G0W0@r2SCAN (with r2SCAN's spin-orbit coupling added) gives chalcopyrite LiGaTe2 in I-42d a theoretical min. direct gap (G0W0, incl. SOC) of 2.81 eV and a theoretical ΔEg (direct minus fundamental, SOC-corrected G0W0) of 0.09 eV.
G0W0@r2SCAN (with r2SCAN's spin-orbit coupling added) predicts that NbScO4 in Cmcm has a theoretical min. direct gap (G0W0, incl. SOC) of 4.41 eV and a theoretical ΔEg (direct minus fundamental, SOC-corrected G0W0) of 0.29 eV.
G0W0@r2SCAN (with r2SCAN's spin-orbit coupling added) gives Nb2Ba2O7 in C2/m a theoretical min. direct gap (G0W0, incl. SOC) of 6.40 eV and a theoretical ΔEg (direct minus fundamental, SOC-corrected G0W0) of 0.00 eV.